1. Ta4AlC3 [P63/mmc]: r2SCANh (remark: the same as without the splitting, since it is a metal in r²SCANh) highest vibrational frequency at Γ including longitudinal-transverse optical splitting 691 1/cm